Simulation summary

formula  space group  functional  result
Al$_3$Au$_2$Ca$_2$Mg  Cm  DFT (r2SCAN)  conventional cell volume 336.5 Å³; number of atoms in the cell 16
Mo$_2$V$_3$  R-3m  r²SCAN+SOC  conventional cell volume (hexagonal axes, 15 atoms) 211.8 Å³; volume per atom 14.12 Å³
Ba$_3$Hg$_3$TbTl  P4mm  DFT (r2SCAN)  conventional cell volume (Z = 1) 266.2 Å³
Cs2RbKCd4Sb4  C2/m  DFT (r2SCAN)  conventional cell volume (24 atoms) 922.6 Å³